Simulation summary

crystal; symmetry; system; method; Ead of H using r²SCAN [eV]; OOH adsorption energy (r2SCAN) [eV]; r2SCAN adsorption energy of H relative to that of OOH [eV]
tetragonal CuAu8(3 0 1) surface; I4/mmm, No. 139; slab: large; r2SCAN; -0.03; 3.951; -3.98